First-principles data

We ran PET-OMAD-S (machine-learned potential) on SrAg$_{2}$SeTe in P3m1 and found that its unit cell volume (5 atoms) is 129.6 Å³.
We ran r2SCAN+SOC on Zr$_{3}$C$_{2}$Si in P6$_{3}$/mmc and found that its volume of the unit cell is 182.6 Å³ and its number of formula units Z is 2.
We ran GGA-PBEsol on rhombohedral dysprosium oxide fluoride and found that its volume of the unit cell (hexagonal axes, Z = 6) is 234.6 Å³ and its volume per atom is 13.03 Å³.
When RbKH$_{2}$ in R-3m is calculated with GGA-PBE, the volume of the unit cell (hexagonal axes) is 300.7 Å³ and the number of formula units Z is 3.
When YNi$_{4}$Sn in Cmmm is calculated with PET-OMat-S (machine-learned potential), the conventional cell volume (12 atoms) is 182.8 Å³.
When HgMgSeTe in P4/mmm is calculated with PET-OMat-S (machine-learned potential), the volume of the unit cell is 103.0 Å³, the number of formula units Z is 1 and the volume per atom is 25.74 Å³.
We ran r2SCAN+rVV10 on MnSnS$_{2}$ in P-3m1 and found that its unit-cell volume (Z = 1) is 82.92 Å³ and its volume per atom is 20.73 Å³.
We ran SevenNet-l3i5 (machine-learned potential) on RuCu in P-6m2 and found that its volume of the unit cell is 26.74 Å³ and its number of formula units Z is 1.
We ran DFT-LDA on NbW2MoSi8 in P2/m and found that its conventional cell volume (12 atoms) is 161.6 Å³.
When CoNi$_{2}$Cu$_{4}$ in Imm2 is calculated with MACE-MPA-0 (machine-learned potential), the conventional cell volume (14 atoms) is 161.0 Å³.
When wurtzite GaP in P63mc is calculated with PBE+D3(BJ), the unit-cell volume (4 atoms) is 80.72 Å³.
We ran GGA-PBEsol on wurtzite zinc(II) selenide and found that its conventional cell volume is 89.42 Å³, its number of formula units Z is 2 and its volume per atom is 22.35 Å³.